According to MACE-MPA-0 (machine-learned potential), BeHg2MgTe4 (space group I-4) has a min. optical phonon freq. at Γ (imag. as negative) of 30.67 cm⁻¹.
According to r2SCAN, Hf2Ti3Pt (space group R-3m) has a min. optical phonon freq. at Γ (imag. as negative) of 72.71 cm⁻¹.
At the LDA level, tetragonal SnCs2Cl2I2 (space group I4/mmm) shows a min. optical phonon freq. at Γ (imag. as negative) of 26.65 cm⁻¹.
At the r2SCAN level, rhombohedral Mg2Cd2SeTe3 (space group R3m) shows a min. optical phonon freq. at Γ (imag. as negative) of 25.46 cm⁻¹.
According to HSE06, tetragonal Al3IrLa (space group I4mm) (in the unit cell of LaIrGa3) has a min. optical phonon freq. at Γ (imag. as negative) of 67.93 cm⁻¹.
According to HSE06, tetragonal CuPdScGe2 (space group I-4m2) (-3.6% isotropic strain within the (001) plane) has a min. optical phonon freq. at Γ (imag. as negative) of 88.79 cm⁻¹.
At the HSE06+D3(BJ) level, orthorhombic OsOI2 (space group Immm) shows a min. optical phonon freq. at Γ (imag. as negative) of 66.18 cm⁻¹.
According to BEEF-vdW, Ta2PtPd (space group Cmmm) (+1.5% biaxial strain in the (001) plane, other dimensions held) has a min. optical phonon freq. at Γ (imag. as negative) of 53.99 cm⁻¹.